Simulation summary

Crystal	Symmetry	Case	measured	Theory	Remark	Result
ScZr2Fe	Immm	-	-	r²SCAN	-	first-neighbor distance r(Zr–Fe) 2.60 angstrom; first-neighbor distance r(Sc–Fe) 2.96 angstrom
BaW2TeO9	P2_1	O_i defect, in the growth limit that most favours this defect	-	r²SCAN with HSE06 band edges	further charges may be stable	ΔEf(q = +2) with the Fermi energy at the VBM 0.00 eV; ΔEf(q = +1) with the Fermi energy at the VBM 0.97 eV; ΔEf(q = 0) with the Fermi energy at the VBM 2.19 eV; ΔEf(q = -2) with the Fermi energy at the VBM 7.57 eV
monoclinic Ga2O3	-	Al_Ga-Va_Ga pair	-	HSE06	Al_Ga–v_Ga can rearrange into a lower defect; v_Ga can rearrange into a lower defect	complex binding energy (positive if bound) for Al_Ga^0 + Va_Ga^0 -> (Al_Ga–Va_Ga)^0 -0.09 eV; complex binding energy (positive if bound) for Al_Ga^0 + Va_Ga^- -> (Al_Ga–Va_Ga)^- 0.03 eV; complex binding energy (positive if bound) for Al_Ga^0 + Va_Ga^3- -> (Al_Ga–Va_Ga)^3- 0.07 eV
a-SiO2/largely crystalline HfO2 with a layer of (Sn,Mo)Ox, Sn:Mo = 75:25	-	-	-	r²SCAN	a learned potential made the glass	threshold voltage shift -0.128 V; thickness gain 3.218 angstrom; energy per cation relative to the crystalline oxide 0.579 eV
BaSrGa2	P4/mmm	-	-	r²SCAN	-	mean Bader basin volume V_Bader of Ba 30.7 Å3; mean Bader basin volume V_Bader of Sr 20.5 Å3; mean Bader basin volume V_Bader of Ga 37.5 Å3
La3NbO4Se2F2	Pnma	Va_O defect, Wyckoff position 4c at (0.28, 0.25, 0.4)	-	r²SCAN with HSE06 band edges	further charges may be stable; By its imaginary polar vibration the perfect crystal would distort at 0 K, and these numbers are for the undistorted form	E(2+/+) - E_VBM 1.47 eV; E_CBM - E(2+/+) 1.19 eV; E(+/0) - E_VBM 1.89 eV; donor ionization energy (+/0) 0.77 eV
AcTcO4F2	P1	-	-	r²SCAN	-	energy above hull (E_hull) 19 meV atom⁻¹; cohesive energy (E_coh) 5.62 eV/atom; mass density 5.11 g/cm^3; formation energy per atom including spin-orbit coupling -2.755 eV/atom
Cd2Sn2SSe3	P3m1	-	-	r²SCAN	-	formation enthalpy -0.47 eV/atom
Ca3N2	Pbcn	-	-	r²SCAN	-	a-axis hole mass mh,a 3.5 m_0; mh* along c 4.9 m_0; hole effective mass along b 7.2 m_0
SrNbNO2	P4mm	+4.5% shear, axes [100] and [001]	-	r²SCAN	-	average nearest-neighbour interatomic distance 2.043 angstrom; shortest N–neighbor distance in the first coordination shell 1.799 angstrom; largest N–ligand distance in the first coordination shell 1.799 angstrom
SrCuSbOSe2	P2_1/m	La_Sr defect	-	r²SCAN with HSE06 band edges	-	emission FWHM at 300 K for hole capture in charge state -1 0.37 eV
Mg30CrVO32	P4/mmm	-	-	r²SCAN+U shifted to the HSE06 gap	-	static refractive index n(0) 1.70; ion-clamped dielectric constant 2.89; n at 589 nm 1.71; long-wavelength birefringence 0.001; double refraction for 589 nm light 0.001; Abbe number (νd) 66
La4Ga6O15	Ima2	-	-	r²SCAN	-	root-mean-square displacement of lanthanum atoms along a at 298 K 0.087 angstrom; square root of the b-axis mean-square displacement of La at 298 K 0.073 angstrom; √⟨u_c²⟩ of La at 298 K 0.075 angstrom; root-mean-square displacement of gallium atoms along a at 298 K 0.082 angstrom; square root of the b-axis mean-square displacement of Ga at 298 K 0.088 angstrom; √⟨u_c²⟩ of Ga at 298 K 0.070 angstrom
LiMg2Tl	Fm-3m	-	-	r²SCAN	-	compression modulus 39 GPa
Na2PtH8	C2/m	-	-	r²SCAN	-	formation enthalpy -0.30 eV/atom
La2Pd4InAl3	C222	neutral Va_Al defect (5-fold site), 30-site supercell, all Δμ = 0 relative to the elemental phases	-	OFR2	doubtful: it includes the strain energy of another functional's geometry	E_f 2.06 eV
Y5Al2Sn	I4/mcm	-	-	r²SCAN	-	magnetization 0.038 T; degree of spin polarisation at the Fermi energy 2 %
corundum-type Ti2O3	R-3c	-	shear modulus 94.5 GPa	r²SCAN	-	G 97 GPa; E-modulus 255 GPa
GdCoGe	P4/nmm	double counting: fixed, bands: pbesol, kelvin: 600	-	PBEsol+DMFT at 600 K with a fixed double counting, paramagnetic	-	PM-state E_gap (DMFT) 0.0 eV; DMFT mass renormalization 1.80; DMFT electronic specific heat coefficient per formula unit 14.5 mJ/(mol K²); max. long-lived local moment mz (DMFT, PM phase) 0.50 μB; largest DMFT instantaneous local moment m_inst along the spin quantisation axis 1.49 μB
LiCa3P2H	Pnma	-	-	HSE06	-	computed lowest direct bandgap 2.50 eV; computed electronic band gap Eg with SOC included 2.35 eV
BaAg2(011)/MgF2(100) stack	-	-	-	r²SCAN+rVV10	this method failed a lab check: work of separation	work of separation 0.49 J m-2
CsHg2MnCl8	P-1	-	-	r²SCAN+U+rVV10	-	energy above hull (E_hull) 53 meV atom⁻¹; mass density 4.30 g/cm^3; formation energy per atom including spin-orbit coupling -1.174 eV/atom
VAu3	P4/mmm	-	-	r²SCAN	-	DOS at the Fermi level 0.37 per eV per atom
La2Pt4Zn3Al	P-4m2	neutral Zn_La defect, cell size N_atoms = 30	-	r²SCAN	-	mean outward relaxation of the nearest neighbours around the defect -0.021 angstrom; largest displacement of a host atom 0.099 angstrom
C6H20CuN4O6	P-1	-	-	HSE06	-	computed lowest direct bandgap 4.56 eV
AsTe(111) surface	Fm-3m	top layer a half layer of Te, then As	-	r²SCAN+rVV10	-	electron work function 4.49 eV
MoNbCN	C2/m	-	-	r²SCAN	-	density of states N(E) averaged over approximately EF ± 0.2 eV 0.447 states/eV per atom
CrRu6Ir2	C2/m	-	-	r²SCAN	-	average volume per atom 13.6 Å^3/atom
C6H4Ag2N4	P21/c	electrons	-	HSE06 + SOC	-	S (300 K, doping 1e+18 cm⁻³) -593 μV K⁻¹; S (300 K, doping 1e+19 cm⁻³) -394 μV K⁻¹; S (300 K, doping 1e+20 cm⁻³) -197 μV K⁻¹; S (300 K, doping 1e+21 cm⁻³) -35 μV K⁻¹
Ca2IrPdN	P4/mmm	-	-	r²SCAN	-	hyperbolic window width 0.00 eV; absorptive part ε2 of the interband dielectric function averaged from 800 to 2500 nm 33
Nb4CoGe	P4/mcc	-	-	r²SCAN	-	plasma frequency 2.27 eV; r.m.s. Fermi speed 2.00 ×10⁵ m/s; bulk resistivity × electron mean free path 21.2 ×10⁻¹⁶ Ω m²; minimum plasma frequency 2.17 eV; largest principal plasma frequency 2.45 eV; ρ0λ along the best axis 19.6 ×10⁻¹⁶ Ω m²
amorphous Si51Ca49 oxynitride with 39% N	-	-	-	r²SCAN+rVV10	a learned potential made the glass	ρ 2.95 g/cm^3